Computed values

compound  symmetry  case  method  polaron stabilization energy [eV]  level depth from the CBM (E_CBM − E) [eV]  lattice distortion energy [eV]  hopping barrier [eV]
Mg2(SeO3)F2  Pnma  self-trapped electron  DFT (r2SCAN)  1.47  3.59  2.12  0.55